crystal  symmetry  functional  remark  result
MoPt2Ni  #123  PBEsol+SOC  another spin order may be lower  magnetic moment 1.31 μB/formula unit
CrMnSb2O6  R3  DFT-r2SCAN  another spin order may be lower  net magnetic moment 7.0 μB per formula unit
PtNiPb2O6  #146  DFT-r2SCAN  another spin order may be lower  net magnetic moment 2.01 μB/formula unit
Ni2Pd6Ag  #139  DFT-r2SCAN  -  magnetic moment 3.58 μB/formula unit
Na3Co2S2Cl3  I4/mmm  r2SCAN+rVV10  the magnetic order is undecided  total spin moment per formula unit 1.36 μB
Zr2VAl3  #166  PBEsol+SOC  -  magnetic moment per formula unit 0.37 μB
Fe2Ti3Nb(PO4)6  #1  r2SCAN+U  -  magnetic moment 0.00 μB/formula unit
WMoCr  #107  DFT-r2SCAN  -  net moment 0.00 μB/formula unit
MoCo  #221  TPSS  not the ground state  net moment per formula unit 2.22 μB
Sm2Mn3Sb4S12  C2/m  r2SCAN+D4  in its own antiferromagnetic order; 4f moments left out  magnetic moment 0.00 μB per formula unit
LaLuSeS2  Cmc21  r2SCAN+rVV10  -  net magnetic moment 0.00 μB per formula unit
Sc2TiCu3  #65  rev-vdW-DF2  another spin order may be lower  magnetic moment 0.95 μB per formula unit
GaMnRh2  P4/mmm  SCAN  other calculations of this phase find no net moment  net magnetic moment 4.30 μB/formula unit
FeNbS4  #187  PBE+D3(BJ)  another spin order may be lower  net moment per formula unit 1.46 μB
Hf2Co7  C2/m  optB88-vdW  another spin order may be lower  magnetic moment per formula unit 7.00 μB
Y2ScZn3  P4/mmm  DFT-r2SCAN  -  net magnetic moment 0.00 μB per formula unit
ScBO3  #155  DFT-r2SCAN  -  net moment 0.00 μB/formula unit
InP3O9  Cc  DFT-r2SCAN  -  magnetic moment 0.00 μB per formula unit
Mn6P2Se3  #160  DFT-r2SCAN  -  magnetic moment per formula unit 0.00 μB
MgInBr3  #148  r2SCAN+rVV10  -  total magnetic moment per formula unit 0.00 μB
CrW3N4  #166  DFT-PBE  doubtful; another spin order may be lower  net moment per formula unit 2.96 μB
LuRhPtSn  #216  DFT-r2SCAN  -  magnetic moment 0.00 μB per formula unit
FePb3SeTe3  #160  AM05  not the ground state  total spin moment per formula unit 3.99 μB
KNbO2F2  #57  r2SCANh  -  total magnetic moment per formula unit 0.00 μB
L12 Fe3Ge  -  PBEsol+SOC  -  total magnetic moment per formula unit 6.46 μB
SmTaON2  Pnma  r2SCAN+rVV10  4f moments left out  magnetic moment 0.00 μB per formula unit
Li2AuAlSb2  #122  DFT-HSE06  -  magnetic moment 0.00 μB per formula unit
ZnGeCl4  #14  DFT-HSE06  -  magnetic moment 0.00 μB/formula unit
FeCr2Te4  #12  DFT-r2SCAN  -  net moment per formula unit 9.77 μB
C4H7AsO2S2  #19  r2SCAN+rVV10  -  net magnetic moment 0.00 μB/formula unit
TiCu3Al2  #123  DFT (LDA)  -  magnetic moment per formula unit 0.35 μB
Ta3MoNi4Si4  #6  DFT-r2SCAN  -  net moment 0.00 μB/formula unit